Calculated properties

## LaMg2Ga2 [I4/mmm]
r2SCAN results
energy above hull: 0.0 meV/atom
cohesive energy: 3.13 eV/atom
states at Fermi level: 0.33 per eV per atom
unenhanced Sommerfeld coefficient: 3.85 mJ/(mol K²)
density: 4.74 g/cm³

## NpCo2B6 [Immm]
r2SCAN results
energy above hull: 0.0 meV/atom
cohesive energy: 6.14 eV/atom
states at Fermi level: 0.23 per eV per atom
unenhanced Sommerfeld coefficient: 4.86 mJ/(mol K²)
density: 8.83 g/cm³
formation energy with spin-orbit coupling: -0.467 eV/atom

## WCo2Ni6 [C2/m]
r2SCAN results
energy above hull: 95 meV/atom
cohesive energy: 4.99 eV/atom
states at Fermi level: 0.97 per eV per atom
unenhanced Sommerfeld coefficient: 20.52 mJ/(mol K²)
density: 10.93 g/cm³
formation energy with spin-orbit coupling: 0.052 eV/atom

## ZrMnAl2 [Cmcm]
r2SCAN results
energy above hull: 70 meV/atom
cohesive energy: 4.44 eV/atom
states at Fermi level: 0.28 per eV per atom
unenhanced Sommerfeld coefficient: 2.64 mJ/(mol K²)
density: 4.89 g/cm³

## Y4In [I4/m]
r2SCAN results
energy above hull: 95 meV/atom
cohesive energy: 3.98 eV/atom
states at Fermi level: 0.74 per eV per atom
unenhanced Sommerfeld coefficient: 8.70 mJ/(mol K²)
density: 5.18 g/cm³

## ScFePd4Ga2 [P4/mmm]
r2SCAN results
energy above hull: 74 meV/atom
cohesive energy: 4.47 eV/atom
states at Fermi level: 0.52 per eV per atom
unenhanced Sommerfeld coefficient: 9.84 mJ/(mol K²)
density: 9.21 g/cm³

## Mg3InGa4 [Pmma]
r2SCAN results
energy above hull: 103 meV/atom
cohesive energy: 2.41 eV/atom
states at Fermi level: 0.38 per eV per atom
unenhanced Sommerfeld coefficient: 7.04 mJ/(mol K²)
density: 4.98 g/cm³

## Sc2IrSi2 [P4/mbm]
r2SCAN results
energy above hull: 12 meV/atom
cohesive energy: 5.99 eV/atom
states at Fermi level: 0.57 per eV per atom
unenhanced Sommerfeld coefficient: 6.75 mJ/(mol K²)
density: 6.82 g/cm³
formation energy with spin-orbit coupling: -1.081 eV/atom